First-principles data

Bi3Pd7 (C2/m) by r²SCAN => computed E_g^SOC 0.00 eV